Calculations on Sr6Te3SeS2 (C2/m) with r2SCAN+rVV10 yield a root-mean-square displacement of Sr along one axis at 298 K of 0.102 angstrom, a root-mean-square displacement of Te along one axis at 298 K of 0.099 angstrom, a root-mean-square displacement of Se along one axis at 298 K of 0.099 angstrom and a root-mean-square displacement of S along one axis at 298 K of 0.102 angstrom.

With r²SCAN, we obtain for SrCu$_2$O$_4$ (strontium copper oxide) (I4$_1$/a) a root-mean-square displacement of Sr along one axis at 298 K of 0.079 angstrom, a root-mean-square displacement of Cu along one axis at 298 K of 0.068 angstrom and a root-mean-square displacement of O along one axis at 298 K of 0.084 angstrom.

Calculations on CaCu3O4 (Pm-3n) with r²SCAN yield a root-mean-square displacement of Ca along one axis at 298 K of 0.068 angstrom, a root-mean-square displacement of Cu along one axis at 298 K of 0.067 angstrom and a root-mean-square displacement of O along one axis at 298 K of 0.074 angstrom.

Calculations on germanium telluride (GeTe) (Pnma) with r2SCAN+rVV10 yield a root-mean-square displacement of Ge along one axis at 298 K of 0.139 angstrom and a root-mean-square displacement of Te along one axis at 298 K of 0.130 angstrom.

Calculations on caesium phosphate (Cs$_3$PO$_4$) (Pnma) with r²SCAN yield a root-mean-square displacement of Cs along one axis at 298 K of 0.146 angstrom, a root-mean-square displacement of P along one axis at 298 K of 0.111 angstrom and a root-mean-square displacement of O along one axis at 298 K of 0.157 angstrom.

Calculations on octalithium plumbate (Li$_8$PbO$_6$) (R$\bar{3}$) with r²SCAN yield a root-mean-square displacement of Li along one axis at 298 K of 0.113 angstrom, a root-mean-square displacement of Pb along one axis at 298 K of 0.063 angstrom and a root-mean-square displacement of O along one axis at 298 K of 0.085 angstrom.

Calculations on Cu$_6$GeNbS$_8$ (P6$_3$mc) with r²SCAN yield a root-mean-square displacement of Cu along one axis at 298 K of 0.117 angstrom, a root-mean-square displacement of Ge along one axis at 298 K of 0.088 angstrom, a root-mean-square displacement of Nb along one axis at 298 K of 0.085 angstrom and a root-mean-square displacement of S along one axis at 298 K of 0.096 angstrom.

With r²SCAN, we obtain for ordered Hf$_{0.75}$Zr$_{0.25}$O$_2$ (P1) a root-mean-square displacement of Hf along one axis at 298 K of 0.053 angstrom, a root-mean-square displacement of Zr along one axis at 298 K of 0.054 angstrom and a root-mean-square displacement of O along one axis at 298 K of 0.069 angstrom.

With r²SCAN, we obtain for Ti2GeSi3 (C2221) a root-mean-square displacement of Ti along one axis at 298 K of 0.057 angstrom, a root-mean-square displacement of Ge along one axis at 298 K of 0.069 angstrom and a root-mean-square displacement of Si along one axis at 298 K of 0.073 angstrom.

With r²SCAN, we obtain for CuMnCr$_4$Se$_8$ (copper manganese chromium selenide) (F$\bar{4}$3m) a root-mean-square displacement of Cu along one axis at 298 K of 0.105 angstrom, a root-mean-square displacement of Mn along one axis at 298 K of 0.096 angstrom, a root-mean-square displacement of Cr along one axis at 298 K of 0.088 angstrom and a root-mean-square displacement of Se along one axis at 298 K of 0.089 angstrom.

With r2SCAN+rVV10, we obtain for ordered Mg$_{0.5}$Zn$_{0.5}$Se (P$\bar{4}$m2) a root-mean-square displacement of Mg along one axis at 298 K of 0.120 angstrom, a root-mean-square displacement of Zn along one axis at 298 K of 0.121 angstrom and a root-mean-square displacement of Se along one axis at 298 K of 0.108 angstrom.

Calculations on Ta$_2$MoO$_6$ (tantalum molybdenum oxide) (P$\bar{3}$1m) with r2SCAN+U yield a root-mean-square displacement of Ta along one axis at 298 K of 0.060 angstrom, a root-mean-square displacement of Mo along one axis at 298 K of 0.055 angstrom and a root-mean-square displacement of O along one axis at 298 K of 0.072 angstrom.

Calculations on Ni$_5$Ge$_3$ (nickel germanide) (C2/c) with r²SCAN yield a root-mean-square displacement of Ni along one axis at 298 K of 0.089 angstrom and a root-mean-square displacement of Ge along one axis at 298 K of 0.083 angstrom.

With r²SCAN, we obtain for Ni3Sn-type ZrNi$_3$ a root-mean-square displacement of Zr along one axis at 298 K of 0.064 angstrom and a root-mean-square displacement of Ni along one axis at 298 K of 0.070 angstrom.

Calculations on ZnCr$_2$Te$_4$ (zinc chromium telluride) (Fd$\bar{3}$m) with r2SCAN+rVV10 yield a root-mean-square displacement of Zn along one axis at 298 K of 0.105 angstrom, a root-mean-square displacement of Cr along one axis at 298 K of 0.088 angstrom and a root-mean-square displacement of Te along one axis at 298 K of 0.090 angstrom.

Calculations on Tm2OS2 (P21/c) with r²SCAN yield a root-mean-square displacement of Tm along one axis at 298 K of 0.074 angstrom, a root-mean-square displacement of O along one axis at 298 K of 0.076 angstrom and a root-mean-square displacement of S along one axis at 298 K of 0.082 angstrom.